DFT-PBEsol gives CoGePt₅Si₂ (space group Amm2) a conventional cell volume (18 atoms) of 254.4 Å³. r2SCAN+rVV10 gives C14 GdRu₂ a conventional cell volume of 212.3 Å³ and a number of formula units Z of 4. hybrid DFT (HSE06) predicts that MoNb₂O₈ (space group P1) has a conventional cell volume of 153.7 Å³ and a number of formula units Z of 1. DFT-PBEsol predicts that Rb (space group Im3̄m) has a conventional cell volume (2 atoms) of 173.1 Å³. r2SCAN+rVV10 predicts that S₂Se₂TiW (space group Cm) has a conventional cell volume (12 atoms) of 238.4 Å³. DFT (r2SCAN) gives BCoMn (space group P4/mbm) a conventional cell volume (12 atoms) of 113.0 Å³. hybrid DFT (HSE06) gives Al₅Ru (space group P6̄2m) a conventional cell volume (Z = 1) of 87.91 Å³ and a volume per atom of 14.65 Å³. r2SCAN+rVV10 predicts that Mo₂SeTe₃ (space group P2₁/m) has a conventional cell volume of 294.4 Å³, a number of atoms in the cell of 12 and a volume per atom of 24.53 Å³. hybrid DFT (HSE06) predicts that CrPt₁₂Zn₃ (space group P4/mmm) has a conventional cell volume (Z = 1) of 235.6 Å³. PET-OMat-S (machine-learned potential) gives CHf₃N₅W₃ (space group P3m1) a conventional cell volume (12 atoms) of 132.7 Å³. r2SCAN+rVV10 gives ZrRuCuZn (space group Pmmm) a conventional cell volume of 59.53 Å³ and a number of atoms in the cell of 4. DFT-PBE predicts that Au2InSb (space group P21/m) has a conventional cell volume of 185.0 Å³ and a number of atoms in the cell of 8. DFT (r2SCAN) gives Fe₈Li₄Mo (space group I4/m) a conventional cell volume of 344.8 Å³ and a number of formula units Z of 2. DFT-PBEsol predicts that Pb2ZrSnO6 (space group R3m) has a conventional cell volume (hexagonal axes) of 423.6 Å³ and a number of atoms in the cell of 30. r2SCAN+U predicts that FeInHf2O6 (space group P21/c) has a conventional cell volume of 1082 Å³ and a number of atoms in the cell of 80. DFT (r2SCAN) predicts that Ir₂NiTa (space group P4/mmm) has a conventional cell volume (8 atoms) of 111.8 Å³.